Calculated properties

Q: What does r²SCAN give for Ti3ZnC [Pm-3m]?
A: The resistivity rise at 300 K is 0.40 % per K, the resistivity at 77 K is 3.4 μΩ cm, the resistivity of 8nm wire along best of three axes at 300 K is 48 μΩ cm, the current weighted mean free path at 300 K is 4.5 nm, the Drude lifetime at 300 K is 13 fs and the electronic thermal conductivity by Wiedemann Franz at 300 K is 23 W/(m K).

Task: estimate the r2SCAN's bands fitted to HSE06's (without spin-orbit coupling) result for Pb2Sb2Te4S [P-3m1] (temperature: 600, bands: hse06, doping: 19).
Answer: band gap of the bands used, in HSE06, negative for an overlap 0.41 eV

Q: What does r²SCAN give for the (230) surface plane of ZnBeGe2N4 [Pc, No. 7] (remark: may be polar)?
A: The surface energy is 2.12 J/m2.

Task: estimate the r²SCAN result for CaScO(AsO4) [C2/c, No. 15].
Answer: electrons per atom (filled shells, Sc 3d) 1.2, band centre from the valence band top (filled shells, Sc 3d) -2.50 eV, electrons per atom (filled shells, As 4s) 0.5, band centre from the valence band top (filled shells, As 4s) -8.94 eV, electrons per atom (filled shells, As 4p) 1.2 and band centre from the valence band top (filled shells, As 4p) -5.45 eV